With r2SCAN+rVV10, we obtain for Cs2C12Te3 (space group Pm) a volume of the conventional unit cell of 361.9 Å³ and a number of formula units Z of 1. Calculations on K2NaMn2F7 (space group I4/mmm) with PBE+U yield a volume of the conventional unit cell of 387.4 Å³, a number of atoms in the cell of 24 and a volume per atom of 16.14 Å³. With vdW-DF-C09, we obtain for Na2SiMoN4 (space group I-4) a volume of the conventional unit cell of 217.1 Å³ and a number of atoms in the cell of 16. With r2SCAN+rVV10, we obtain for Cs3GaSe3 (space group P21/c) a volume of the conventional unit cell of 1035 Å³ and a number of atoms in the cell of 28.